Calculated properties

* CoGeOSe (Pca2_1): r2SCAN site-averaged Co spin moment (incl. induced contributions) 3 Bohr magnetons
* Rb2NiRhF6 (I4/mmm): r²SCAN+U site-averaged Ni spin moment (incl. induced contributions) 2 Bohr magnetons, site-averaged Rh spin moment (incl. induced contributions) 1 Bohr magnetons
* Gd2Mn3Sb4S12 (P-1): r2SCAN site-averaged Gd spin moment (incl. induced contributions) 7 Bohr magnetons
* Sr2MnO3Cl (P4/nmm): r2SCAN site-averaged Mn spin moment (incl. induced contributions) 3.99 Bohr magnetons
* TiMnIrAl (I-4m2): r2SCAN site-averaged Mn spin moment (incl. induced contributions) 3.88 Bohr magnetons
* BaLaIn (P4/nmm): r2SCAN site-averaged La spin moment (incl. induced contributions) 0.54 Bohr magnetons
* Ba2AgNi3F12 (C2/m): r²SCAN+U site-averaged Ag spin moment (incl. induced contributions) 1 Bohr magnetons
* Sn2VF6 (C2/c): r²SCAN+U site-averaged V spin moment (incl. induced contributions) 3 Bohr magnetons
* ZnNiTiO4 (Imma): r²SCAN+U site-averaged Ni spin moment (incl. induced contributions) 2 Bohr magnetons
* Cs2Ag2MnCl6 (C2/m): r²SCAN+U+rVV10 site-averaged Mn spin moment (incl. induced contributions) 5 Bohr magnetons
* Cs2RhCl2F4 (I4/mmm): r2SCAN site-averaged Rh spin moment (incl. induced contributions) 1 Bohr magnetons
* BaYCuFeO5 (P4mm): r2SCAN site-averaged Cu spin moment (incl. induced contributions) 0.62 Bohr magnetons, site-averaged Fe spin moment (incl. induced contributions) 4.7 Bohr magnetons
* Rb4VSe4 (P42/nmc): r²SCAN+rVV10 site-averaged V spin moment (incl. induced contributions) 1 Bohr magnetons
* CrVS4 (P-6m2): r2SCAN site-averaged Cr spin moment (incl. induced contributions) 1.19 Bohr magnetons, site-averaged V spin moment (incl. induced contributions) 1 Bohr magnetons
* Ca2Cr(PO4)2·2H2O (P-1): r²SCAN+U site-averaged Cr spin moment (incl. induced contributions) 4 Bohr magnetons
* ZnMnGa4S8 (P-4): r2SCAN site-averaged Mn spin moment (incl. induced contributions) 5 Bohr magnetons
* Cs2EuBr4 (I4/mmm): r²SCAN+U site-averaged Eu spin moment (incl. induced contributions) 6.95 Bohr magnetons
* LiTlPdF6 (P4_2nm): r2SCAN site-averaged Pd spin moment (incl. induced contributions) 2 Bohr magnetons
* MoO2 (Fm-3m): r²SCAN+U site-averaged Mo spin moment (incl. induced contributions) 2 Bohr magnetons
* Ba3MgRuIrO9 (P-3m1): r2SCAN site-averaged Ru spin moment (incl. induced contributions) 2.71 Bohr magnetons, site-averaged Ir spin moment (incl. induced contributions) 1.68 Bohr magnetons
* K4ReO5 (I4): r2SCAN site-averaged Re spin moment (incl. induced contributions) 1 Bohr magnetons
* NiMn2SnO6 (P1): r²SCAN+U site-averaged Ni spin moment (incl. induced contributions) 2 Bohr magnetons
* LiMnSb (P4/nmm): r2SCAN site-averaged Mn spin moment (incl. induced contributions) 4.7 Bohr magnetons